## LiHS [Ama2]
PBE results
net magnetic moment μ: 0.00 μ_B/atom

## full-Heusler LiPd2Ge
PBEsol results
lattice parameter a: 5.988 Å
volumetric mass density: 9.047 g cm⁻³
average nearest-neighbor distance ⟨d_NN⟩: 2.593 Å
shortest Ge–X distance (X in the first shell): 2.593 Å
longest Ge bond length in the first coordination shell: 2.593 Å
experiment: a = 6.01 Å (Heusler (L2_1A type), X-ray diffraction)

## RuWMo2 [Fm-3m]
PBEsol results
heat of formation: 0.20 eV/atom

## V [Im-3m], uniaxial [001] strain of +1.5%
PET-OMat-S (machine-learned potential) results
strain energy per atom: 1.279 meV/atom
uniaxial stress σ (positive in tension): 2.055 GPa

## K4HCl3 [Pm-3m]
PET-OMAD-S (machine-learned potential) results
aggregate shear-wave velocity V_S: 2.345 km s⁻¹
Debye temperature from elastic constants: 251.6 K

## intermetallic LaZn [Pm-3m], under biaxial strain of -1.5% in the (110) plane
PBEsol results
wavenumber of the lowest-lying optical phonon at the Brillouin zone centre (negative if imaginary): 118.9 cm-1

## tetragonal rutile SnO2, -3% (001) biaxial strain, out-of-plane dimension fixed
rigid-ion Morse (force field) results
strain energy per atom: 35.82 meV/atom
⟨σ_∥⟩ (tension positive): -17.22 GPa

## β-Sn
PBE results
electronic DOS in a window of about ±0.2 eV centered on the Fermi energy: 0.468 states/eV per atom
avg. Fermi velocity v_F: 12.90 10⁵ m/s